Compound & Space group & Functional & Bulk modulus [GPa] & observed \\
\hline
GdOs$_{2}$ & P6$_{3}$/mmc, No. 194 & r2SCAN meta-GGA & 216 & - \\
KNaSe & P4/nmm, No. 129 & DFT (PBEsol) & 22 & - \\
HoCrB4 & Pbam & r2SCAN meta-GGA & 209 & - \\
RbEuAsS3 & P21/c & r2SCAN+rVV10 & 27 & - \\
CdIn$_{2}$GeAs$_{4}$ & I$\bar{4}$2m, No. 121 & r2SCAN+rVV10 & 62 & - \\
Dy$_{3}$Cu$_{3}$Sb$_{4}$ & I$\bar{4}$3d, No. 220 & r2SCAN meta-GGA & 84 & - \\
Ba$_{2}$BiI & R$\bar{3}$m, No. 166 & DFT (PBEsol) & 21 & - \\
LuNiGa$_{4}$ & Cmcm, No. 63 & r2SCAN meta-GGA & 103 & - \\
Sr4Ni3C5 & C2/m & r2SCAN meta-GGA & 74 & - \\
Ru$_{5}$Al$_{6}$ & Immm, No. 71 & r2SCAN meta-GGA & 183 & - \\
MnCr$_{2}$TiO$_{6}$ & R3, No. 146 & r2SCAN+U & 208 & - \\
barite-type barium tetrafluoroberyllate & - & r2SCAN meta-GGA & 61 & - \\
La$_{10}$Ge$_{3}$Sb$_{3}$ & P$\bar{6}$2m, No. 189 & r2SCAN meta-GGA & 52 & - \\
ordered LaCuAl$_{0.5}$Ga$_{2.5}$ & Amm2, No. 38 & MACE-MPA-0 (machine-learned potential) & 72 & - \\
La2MgCu4Ga3 & P-4m2 & r2SCAN meta-GGA & 81 & - \\
NbVInC & P63mc & r2SCAN meta-GGA & 161 & - \\
ZnNi4O5 & Immm & r2SCAN+U & 209 & - \\
BaSrAuGe$_{2}$Si & Fmmm, No. 69 & r2SCAN meta-GGA & 59 & - \\
HfPtAl$_{5}$ & P4/mmm, No. 123 & r2SCAN meta-GGA & 125 & - \\
Hf(Se$_{2}$O$_{5}$)(SeO$_{4}$) & Cc, No. 9 & r2SCAN meta-GGA & 49 & - \\
Tl$_{6}$WO$_{12}$ & R$\bar{3}$, No. 148 & r2SCAN meta-GGA & 140 & - \\
β-vanadium(V) oxide & - & r2SCAN+rVV10 & 66 & V2O5 (Pmmn): bulk modulus 50 GPa \\
Sr$_{3}$CoRhO$_{6}$ & C2/c, No. 15 & r2SCAN+U & 116 & - \\
LiCd$_{2}$ScTe$_{4}$ & I$\bar{4}$2m, No. 121 & r2SCAN meta-GGA & 32 & - \\